Simulation summary

formula & symmetry & functional & result \\
\hline
Bi$_4$InSe$_7$ & P$\bar{3}$m1, trigonal & r²SCAN+rVV10 & cell volume per atom 28 A^3/atom \\
Hf$_3$S & Cmcm, orthorhombic & DFT (r2SCAN) & formation enthalpy -0.8 eV atom⁻¹ \\
Ba2HgP2 & I4/mmm & hybrid DFT (HSE06) & theoretical minimum vertical band gap 1.352 eV \\
YPd$_4$In$_3$ & P4/mmm, tetragonal & DFT (r2SCAN) & optical dielectric constant (real part, 633 nm) -2.3; Im(ε) at 633 nm 9.3 \\